Computed values

formula	symmetry	functional	field gradient Vzz (Cu) [×10²¹ V/m²]	field gradient's asymmetry (Cu)	quadrupole coupling size (Cu) [MHz]	highest NQR line (Cu) [MHz]	field gradient Vzz (Sb) [×10²¹ V/m²]	field gradient's asymmetry (Sb)
CuAu$_{6}$Sb	P4/mmm	r²SCAN	0.10	0.00	0.521	0.260	13.7	0.00